Simulation summary

[DFT (r2SCAN)] AgZn2GaSe4 (I-42m): CV,m at 50 K = 73.6 J/(mol K), CV,m at 100 K = 136.8 J/(mol K), CV,m at 200 K = 179.2 J/(mol K), CV,m at 298 K = 189.6 J/(mol K), CV,m at 600 K = 196.8 J/(mol K), CV,m at 1000 K = 198.4 J/(mol K)
[DFT (r2SCAN)] ReTeS (F-43m): CV,m at 50 K = 17.4 J/(mol K), CV,m at 100 K = 39.9 J/(mol K), CV,m at 200 K = 60.3 J/(mol K), CV,m at 298 K = 67.2 J/(mol K), CV,m at 600 K = 72.9 J/(mol K), CV,m at 1000 K = 74.1 J/(mol K)
[DFT (r2SCAN)] ordered In1.5Al0.5O3 (R-3): CV,m at 50 K = 11.5 J/(mol K), CV,m at 100 K = 34.5 J/(mol K), CV,m at 200 K = 73.5 J/(mol K), CV,m at 298 K = 95.0 J/(mol K), CV,m at 600 K = 115.5 J/(mol K), CV,m at 1000 K = 121.5 J/(mol K)
[r²SCAN+U] TiVO4 (Cm): CV,m at 50 K = 9.0 J/(mol K), CV,m at 100 K = 36.0 J/(mol K), CV,m at 200 K = 82.8 J/(mol K), CV,m at 298 K = 109.2 J/(mol K), CV,m at 600 K = 136.8 J/(mol K), CV,m at 1000 K = 144.6 J/(mol K)
[DFT (r2SCAN)] delafossite CuRhO2: CV,m at 50 K = 14.0 J/(mol K), CV,m at 100 K = 31.2 J/(mol K), CV,m at 200 K = 58.0 J/(mol K), CV,m at 298 K = 74.4 J/(mol K), CV,m at 600 K = 92.0 J/(mol K), CV,m at 1000 K = 96.8 J/(mol K)
[r²SCAN+U] MnAsO4 (P21/c): CV,m at 50 K = 14.4 J/(mol K), CV,m at 100 K = 42.6 J/(mol K), CV,m at 200 K = 82.8 J/(mol K), CV,m at 298 K = 106.8 J/(mol K), CV,m at 600 K = 135.0 J/(mol K), CV,m at 1000 K = 144.0 J/(mol K)
[r²SCAN+rVV10] TlSbH2Cl8 (P-1): CV,m at 50 K = 115 J/(mol K), CV,m at 100 K = 181 J/(mol K), CV,m at 200 K = 241 J/(mol K), CV,m at 298 K = 262 J/(mol K), CV,m at 600 K = 278 J/(mol K), CV,m at 1000 K = 286 J/(mol K)
[r²SCAN+rVV10] GeSb2Se4 (R3m): CV,m at 50 K = 85.4 J/(mol K), CV,m at 100 K = 139.3 J/(mol K), CV,m at 200 K = 164.5 J/(mol K), CV,m at 298 K = 170.1 J/(mol K), CV,m at 600 K = 173.6 J/(mol K), CV,m at 1000 K = 174.3 J/(mol K)
[DFT (r2SCAN)] ZnSnP2 (P-4m2): CV,m at 50 K = 24.4 J/(mol K), CV,m at 100 K = 50.0 J/(mol K), CV,m at 200 K = 78.8 J/(mol K), CV,m at 298 K = 89.2 J/(mol K), CV,m at 600 K = 96.8 J/(mol K), CV,m at 1000 K = 98.8 J/(mol K)
[DFT (r2SCAN)] Ag2Cu2TeO6 (C2/m): CV,m at 50 K = 57 J/(mol K), CV,m at 100 K = 104 J/(mol K), CV,m at 200 K = 177 J/(mol K), CV,m at 298 K = 218 J/(mol K), CV,m at 600 K = 257 J/(mol K), CV,m at 1000 K = 268 J/(mol K)
[r²SCAN+rVV10] LaHBr2 (P63/mmc): CV,m at 50 K = 34.8 J/(mol K), CV,m at 100 K = 59.2 J/(mol K), CV,m at 200 K = 72.0 J/(mol K), CV,m at 298 K = 78.8 J/(mol K), CV,m at 600 K = 90.8 J/(mol K), CV,m at 1000 K = 96.0 J/(mol K)
[DFT (r2SCAN)] YGaO3 (C2/c): CV,m at 50 K = 15.0 J/(mol K), CV,m at 100 K = 40.5 J/(mol K), CV,m at 200 K = 77.0 J/(mol K), CV,m at 298 K = 96.0 J/(mol K), CV,m at 600 K = 116.0 J/(mol K), CV,m at 1000 K = 121.5 J/(mol K)
[r²SCAN+U+rVV10] O1-nickel(IV) oxide (NiO2): CV,m at 50 K = 3.3 J/(mol K), CV,m at 100 K = 10.8 J/(mol K), CV,m at 200 K = 31.8 J/(mol K), CV,m at 298 K = 48.0 J/(mol K), CV,m at 600 K = 66.3 J/(mol K), CV,m at 1000 K = 71.7 J/(mol K)
[DFT (r2SCAN)] full-Heusler Co2MnSb: CV,m at 50 K = 17.2 J/(mol K), CV,m at 100 K = 55.2 J/(mol K), CV,m at 200 K = 84.4 J/(mol K), CV,m at 298 K = 92.4 J/(mol K), CV,m at 600 K = 98.0 J/(mol K), CV,m at 1000 K = 99.2 J/(mol K)
[DFT (r2SCAN)] Sr2SnIrO6 (P21/c): CV,m at 50 K = 37 J/(mol K), CV,m at 100 K = 97 J/(mol K), CV,m at 200 K = 169 J/(mol K), CV,m at 298 K = 203 J/(mol K), CV,m at 600 K = 235 J/(mol K), CV,m at 1000 K = 244 J/(mol K)
[DFT (r2SCAN)] K2PbO3 (potassium metaplumbate) (Cmc21): CV,m at 50 K = 39.6 J/(mol K), CV,m at 100 K = 79.2 J/(mol K), CV,m at 200 K = 115.8 J/(mol K), CV,m at 298 K = 130.8 J/(mol K), CV,m at 600 K = 144.0 J/(mol K), CV,m at 1000 K = 147.6 J/(mol K)
[r²SCAN+rVV10] K3MoO(SH)S3 (Pmn21): CV,m at 50 K = 79 J/(mol K), CV,m at 100 K = 143 J/(mol K), CV,m at 200 K = 194 J/(mol K), CV,m at 298 K = 214 J/(mol K), CV,m at 600 K = 233 J/(mol K), CV,m at 1000 K = 241 J/(mol K)
[r²SCAN+U+rVV10] Al2TiBr8 (Pnnm): CV,m at 50 K = 125 J/(mol K), CV,m at 100 K = 189 J/(mol K), CV,m at 200 K = 239 J/(mol K), CV,m at 298 K = 255 J/(mol K), CV,m at 600 K = 270 J/(mol K), CV,m at 1000 K = 273 J/(mol K)
[r²SCAN+rVV10] Cs2LiNbS4 (P-1): CV,m at 50 K = 79.2 J/(mol K), CV,m at 100 K = 124.0 J/(mol K), CV,m at 200 K = 164.8 J/(mol K), CV,m at 298 K = 181.6 J/(mol K), CV,m at 600 K = 194.4 J/(mol K), CV,m at 1000 K = 197.6 J/(mol K)
[r²SCAN+rVV10] BaAl2SnS6 (C2/c): CV,m at 50 K = 56 J/(mol K), CV,m at 100 K = 124 J/(mol K), CV,m at 200 K = 194 J/(mol K), CV,m at 298 K = 220 J/(mol K), CV,m at 600 K = 241 J/(mol K), CV,m at 1000 K = 246 J/(mol K)
[DFT (r2SCAN)] EuCuSeF (P4/nmm): CV,m at 50 K = 39.6 J/(mol K), CV,m at 100 K = 69.6 J/(mol K), CV,m at 200 K = 89.6 J/(mol K), CV,m at 298 K = 94.8 J/(mol K), CV,m at 600 K = 98.4 J/(mol K), CV,m at 1000 K = 99.2 J/(mol K)
[DFT (r2SCAN)] AgCuSbO4 (Imma): CV,m at 50 K = 30.1 J/(mol K), CV,m at 100 K = 62.3 J/(mol K), CV,m at 200 K = 110.6 J/(mol K), CV,m at 298 K = 137.2 J/(mol K), CV,m at 600 K = 163.8 J/(mol K), CV,m at 1000 K = 170.1 J/(mol K)
[DFT (r2SCAN)] KYCu2O4 (P4/mmm): CV,m at 50 K = 25.6 J/(mol K), CV,m at 100 K = 78.4 J/(mol K), CV,m at 200 K = 140.0 J/(mol K), CV,m at 298 K = 167.2 J/(mol K), CV,m at 600 K = 190.4 J/(mol K), CV,m at 1000 K = 196.0 J/(mol K)
[r²SCAN+rVV10] RbMg4Sb3 (P4/mmm): CV,m at 50 K = 77.6 J/(mol K), CV,m at 100 K = 135.2 J/(mol K), CV,m at 200 K = 177.6 J/(mol K), CV,m at 298 K = 188.8 J/(mol K), CV,m at 600 K = 196.8 J/(mol K), CV,m at 1000 K = 198.4 J/(mol K)
[r²SCAN+rVV10] ThOTe (thorium oxide telluride) (P4/nmm): CV,m at 50 K = 24.3 J/(mol K), CV,m at 100 K = 45.0 J/(mol K), CV,m at 200 K = 62.1 J/(mol K), CV,m at 298 K = 68.4 J/(mol K), CV,m at 600 K = 73.2 J/(mol K), CV,m at 1000 K = 74.1 J/(mol K)
[r²SCAN+U] LuFeO3 orthoferrite: CV,m at 50 K = 16.0 J/(mol K), CV,m at 100 K = 40.0 J/(mol K), CV,m at 200 K = 79.0 J/(mol K), CV,m at 298 K = 98.5 J/(mol K), CV,m at 600 K = 117.0 J/(mol K), CV,m at 1000 K = 122.0 J/(mol K)
[DFT (r2SCAN)] K2Pt(CN)6 (potassium hexacyanoplatinate) (P-31m): CV,m at 50 K = 87 J/(mol K), CV,m at 100 K = 153 J/(mol K), CV,m at 200 K = 236 J/(mol K), CV,m at 298 K = 274 J/(mol K), CV,m at 600 K = 316 J/(mol K), CV,m at 1000 K = 340 J/(mol K)
[r²SCAN+U] γ-manganese(IV) oxide (MnO2) (C2/m): CV,m at 50 K = 2.4 J/(mol K), CV,m at 100 K = 12.6 J/(mol K), CV,m at 200 K = 35.7 J/(mol K), CV,m at 298 K = 51.0 J/(mol K), CV,m at 600 K = 67.2 J/(mol K), CV,m at 1000 K = 72.0 J/(mol K) [experiment: MnO2 (phase not stated): heat capacity = 54.14 J/(mol K) (298 K)]
[r²SCAN+rVV10] CuSn(NH3)2(OH)6 (P-1): CV,m at 50 K = 40 J/(mol K), CV,m at 100 K = 101 J/(mol K), CV,m at 200 K = 198 J/(mol K), CV,m at 298 K = 262 J/(mol K), CV,m at 600 K = 365 J/(mol K), CV,m at 1000 K = 429 J/(mol K)
[DFT (r2SCAN)] Er3CuGeS7 (P63): CV,m at 50 K = 78 J/(mol K), CV,m at 100 K = 163 J/(mol K), CV,m at 200 K = 245 J/(mol K), CV,m at 298 K = 271 J/(mol K), CV,m at 600 K = 292 J/(mol K), CV,m at 1000 K = 296 J/(mol K)
[DFT (r2SCAN)] MnTa2Se4 (C2/m): CV,m at 50 K = 52.5 J/(mol K), CV,m at 100 K = 116.2 J/(mol K), CV,m at 200 K = 156.1 J/(mol K), CV,m at 298 K = 165.9 J/(mol K), CV,m at 600 K = 172.2 J/(mol K), CV,m at 1000 K = 173.6 J/(mol K)
[r²SCAN+rVV10] SrCaZnBi2 (Cmc21): CV,m at 50 K = 65.0 J/(mol K), CV,m at 100 K = 101.0 J/(mol K), CV,m at 200 K = 118.0 J/(mol K), CV,m at 298 K = 121.5 J/(mol K), CV,m at 600 K = 124.0 J/(mol K), CV,m at 1000 K = 124.5 J/(mol K)